Crystal, Space group, Method, Result
ordered Ba₀.₅Ca₀.₅Au, "P4/mmm, #123", r2SCAN, volume of the unit cell 110.0 Å³; number of atoms in the cell 4
2H-AlAuO₂, "P6₃/mmc, #194", PET-OMat-S (machine-learned potential), unit cell volume 91.50 Å³; number of formula units Z 2
CsK₂Cu₃As₂, "R-3m, #166", r2SCAN+rVV10, "unit cell volume (hexagonal axes, 24 atoms) 606.2 Å³"
SrAg₂Zn, "R3m, #160", r2SCAN+rVV10, "unit cell volume (hexagonal axes, Z = 3) 286.1 Å³; volume per atom 23.84 Å³"
Hf(SeO3)2, R-3, r2SCAN+rVV10, volume of the unit cell (hexagonal axes) 430.6 Å³; number of atoms in the cell 27
tungsten diarsenide, "C2/m, #12", PET-MAD-S 1.6 (machine-learned potential), conventional cell volume 205.7 Å³; number of atoms in the cell 12
FeScRuO5, P21/c, r2SCAN+U, cell volume V 355.2 Å³; number of atoms in the cell 32; volume per atom 11.10 Å³
Hf₃MoTi₂N₆, "C2/m, #12", PBEsol, unit cell volume 251.8 Å³; number of formula units Z 2
ordered AlSb₀.₂₅P₀.₇₅, "P-43m, #215", PBEsol, volume of the conventional unit cell 179.6 Å³; number of atoms in the cell 8; volume per atom 22.45 Å³
aluminum fluoride oxide, "Pmmn, #59", r2SCAN+D4, unit cell volume 58.80 Å³; number of atoms in the cell 6; volume per atom 9.800 Å³
L12 TiPd₃, "Pm-3m, #221", RPBE, unit cell volume (Z = 1) 61.90 Å³; volume per atom 15.48 Å³
zinc monosulfide, "P3m1, #156", Stillinger-Weber (force field), volume of the conventional unit cell 789.9 Å³; number of formula units Z 20